formula & symmetry & method & formation energy per atom [eV per atom] \\
\hline
LiAsO$_{3}$ & R-3c & SevenNet-l3i5+D3(BJ) (machine-learned potential) & -1.38 \\